Simulation summary

## hexagonal Cd1 Sn1 Yb1 (space group P-62m, No. 189)
r2SCAN results
permittivity at 633 nm (ε1): 9.4
permittivity at 633 nm (ε2): 33

## orthorhombic Cd1 Rh2 Sr2 (space group Immm, No. 71)
r2SCAN results
permittivity at 633 nm (ε1): -1.2
permittivity at 633 nm (ε2): 14

## orthorhombic La2 Sn1 Zn2 (space group Cmmm, No. 65)
r2SCAN results
permittivity at 633 nm (ε1): -0.24
permittivity at 633 nm (ε2): 16

## hexagonal Al3 Mg3 Sc2 (space group P-6m2, No. 187)
r2SCAN results
permittivity at 633 nm (ε1): -6.7
permittivity at 633 nm (ε2): 25

## hexagonal Ge3 Sr2 Zn1 (space group P6₃/mmc, No. 194)
r2SCAN results
permittivity at 633 nm (ε1): 15
permittivity at 633 nm (ε2): 19

## Sr2Ag3AuIn4 (space group P-4m2)
r2SCAN results
permittivity at 633 nm (ε1): -15
permittivity at 633 nm (ε2): 12

## orthorhombic Al2 Ga1 Hf3 Ni1 Ru2 (space group Amm2, No. 38)
r2SCAN results
permittivity at 633 nm (ε1): 2.0
permittivity at 633 nm (ε2): 23

## Pd6Pt2Ge (space group P-1)
r2SCAN results
permittivity at 633 nm (ε1): -13
permittivity at 633 nm (ε2): 21

## orthorhombic Al1 Y1 Zn2 (space group Cmcm, No. 63)
r2SCAN results
permittivity at 633 nm (ε1): -2.0
permittivity at 633 nm (ε2): 10

## tetragonal Ca1 Ir2 Nb1 V1 (space group I-4m2, No. 119)
r2SCAN results
permittivity at 633 nm (ε1): 6.1
permittivity at 633 nm (ε2): 17

## orthorhombic Cu2 Ge1 O3 (space group Imm2, No. 44)
r2SCAN results
permittivity at 633 nm (ε1): 5.6
permittivity at 633 nm (ε2): 1.6

## tetragonal Mg1 Ti2 (space group I4/mmm, No. 139)
r2SCAN results
permittivity at 633 nm (ε1): 1.1
permittivity at 633 nm (ε2): 25

## SrIn2Ga2 (space group I4/mmm)
r2SCAN results
permittivity at 633 nm (ε1): 0.43
permittivity at 633 nm (ε2): 30

## ScMgZn2 (space group P63/mmc)
r2SCAN results
permittivity at 633 nm (ε1): -0.79
permittivity at 633 nm (ε2): 17

## orthorhombic Bi1 In2 (space group Immm, No. 71)
r2SCAN+rVV10 results
permittivity at 633 nm (ε1): -26
permittivity at 633 nm (ε2): 20

## monoclinic Au8 Ge2 Zn1 (space group C2/m, No. 12)
r2SCAN results
permittivity at 633 nm (ε1): -18
permittivity at 633 nm (ε2): 18